When Mg₂SnSiN₄ [I-4, tetragonal] is calculated with DFT-PBE, the unit cell volume (16 atoms) is 199.6 Å³.